Simulation summary

crystal & space group & method & calculated optical gap E_opt from G_0W_0 plus the Bethe-Salpeter equation [eV] & G0W0-BSE energy of the first direct exciton [eV] & calculated exciton binding energy included in the optical gap [eV] & measured \\
\hline
tetragonal SiO2 & I-42d, no. 122 & G0W0 with the Bethe-Salpeter equation (from r²SCAN) & 8.49 & 8.49 & 1.33 & SiO2 (hexagonal, P3121): band gap 8.9 eV (direct) \\